First-principles data

Crystal  Symmetry  Method  Unit cell volume [Å³]  Number of atoms in the cell
Hf₂IrPd  I4/mmm  GGA-PBEsol  138.9  8
BaSrYCu₄O₈  Amm2  r²SCAN  391.8  30